Calculated properties

With DFT-r2SCAN, we obtain for lithium copper bromide (Li4CuBr5) (R3m) a unit-cell volume (hexagonal axes, 30 atoms) of 727.0 Å³.
Calculations on HfSnSO3 (Cm) with DFT-r2SCAN yield a unit-cell volume (24 atoms) of 345.5 Å³.
Calculations on yttrium scandium sulfide (Y4ScS4) (I4/m) with r2SCAN+SOC yield a unit-cell volume of 397.9 Å³, a number of formula units Z of 2 and a volume per atom of 22.10 Å³.
Calculations on ordered Mg0.2Zn0.8O (I4/mmm) with DFT-HSE06 yield a unit-cell volume of 194.7 Å³ and a number of atoms in the cell of 20.
Calculations on InBNAs (R3m) with MACE-MPA-0 (machine-learned potential) yield a unit-cell volume (hexagonal axes) of 185.3 Å³, a number of formula units Z of 3 and a volume per atom of 15.44 Å³.
With DFT-r2SCAN, we obtain for Ca6MgAg2 intermetallic (Immm) a unit-cell volume (Z = 4) of 1185 Å³ and a volume per atom of 32.93 Å³.
Calculations on Sn5BiSe6 (C2/m) with DFT-PBEsol yield a unit-cell volume (24 atoms) of 636.3 Å³.
Calculations on NaCd2InSe4 (I-42m) with PET-MAD-S 1.6 (machine-learned potential) yield a unit-cell volume (16 atoms) of 473.5 Å³.
With DFT (LDA), we obtain for VPd2Pt (P4/mmm) a unit-cell volume of 55.55 Å³, a number of formula units Z of 1 and a volume per atom of 13.89 Å³.
With PET-OMat-S (machine-learned potential), we obtain for HfVAu4 intermetallic (P4/mmm) a unit-cell volume of 106.5 Å³ and a number of formula units Z of 1.
With DFT-r2SCAN, we obtain for lithium copper antimonide (LiCuSb) (F-43m) a unit-cell volume (Z = 4) of 217.0 Å³ and a volume per atom of 18.08 Å³.
With HISS, we obtain for K3H2Cl (P-3m1) a unit-cell volume of 154.1 Å³, a number of formula units Z of 1 and a volume per atom of 25.69 Å³.
With DFT-PBEsol, we obtain for In3N2Sb (P31m) a unit-cell volume (Z = 2) of 247.9 Å³.
Calculations on Ca3SrTa2O9 (P63/m) with MACE-MPA-0 (machine-learned potential) yield a unit-cell volume (Z = 2) of 457.1 Å³.
With DFT-PBEsol, we obtain for LiNi5 intermetallic (P-62m) a unit-cell volume (6 atoms) of 62.52 Å³ and a volume per atom of 10.42 Å³.
Calculations on HgAg2GeO2Te2 (C2) with DFT-HSE06 yield a unit-cell volume (16 atoms) of 350.6 Å³.
Calculations on Sc2Sb (P4/nmm) with DFT-r2SCAN yield a unit-cell volume (6 atoms) of 139.4 Å³ and a volume per atom of 23.24 Å³.
With DFT-r2SCAN, we obtain for wolframite-type MgMoO4 (P2/c) a unit-cell volume of 130.6 Å³ and a number of atoms in the cell of 12.
With DFT-r2SCAN, we obtain for zirconium ruthenium antimonide (ZrRuSb) (F-43m) a unit-cell volume of 251.8 Å³ and a number of formula units Z of 4.
With SCAN, we obtain for scandium niobium phosphide (ScNbP2) (R3m) a unit-cell volume (hexagonal axes, Z = 3) of 206.0 Å³ and a volume per atom of 17.16 Å³.
With DFT-PBEsol, we obtain for ordered Cd0.2Hg0.2Zn0.6Se (Imm2) a unit-cell volume (20 atoms) of 493.0 Å³ and a volume per atom of 24.65 Å³.
With DFT-HSE06, we obtain for BaLiIn3 intermetallic (I-4m2) a unit-cell volume of 290.1 Å³ and a number of atoms in the cell of 10.
With DFT-HSE06, we obtain for cubic perovskite cesium magnesium chloride (Pm-3m) a unit-cell volume of 131.7 Å³ and a number of formula units Z of 1.
With PET-OMat-S (machine-learned potential), we obtain for CoPdTe2Se2 (P2/m) a unit-cell volume (6 atoms) of 132.0 Å³ and a volume per atom of 22.01 Å³.